Calculated properties

Task: estimate the r²SCAN result for RuO4 in C2/c.
Answer: Eg (r2SCAN, no SOC) 2.62 eV